DFT results

Compound & Space group & Case & Functional & Remark & Result \\
\hline
CuAl$_3$ & P4/mmm, No. 123 & - & linear response in r2SCAN & - & r2SCAN electron-phonon coupling strength 0.33 \\
BaAuSe$_2$ & P4mm, No. 99 & - & r2SCAN+rVV10 & - & Fermi-level DOS including spin-orbit effects 0.18 per eV per atom \\
CuF & I41/amd & - & r²SCAN & - & ΔE$_f$ -1.1 eV per atom \\
Bi$_4$Nb$_2$O$_{11}$ & P$\bar{1}$, No. 2 & hole carriers & r2SCAN + spin-orbit coupling & The holes are so heavy that they may hop rather than move in bands, which the calculation assumes & Seebeck coefficient S at T = 300 K and doping concentration 1e+18 cm⁻³ 713 μV/K; Seebeck coefficient S at T = 300 K and doping concentration 1e+19 cm⁻³ 515 μV/K; Seebeck coefficient S at T = 300 K and doping concentration 1e+20 cm⁻³ 316 μV/K; Seebeck coefficient S at T = 300 K and doping concentration 1e+21 cm⁻³ 118 μV/K \\